DFT results

We ran r2SCAN on Fe2LuSi2 in I4/mmm and found that its maximum on-site magnetic moment is 2.56 Bohr magnetons, its spontaneous magnetization is 0.77 T, its modulus of the electron spin polarization P(E_F) is 5 % and its energy by which FM order is favored over the best competing order is 44 meV per magnetic atom.